Calculated properties

Task: estimate the r2SCAN+rVV10 result for Cr3O(SeO3)2F5 [P1].
Answer: conduction-band-edge exchange splitting ΔEex 0.00 eV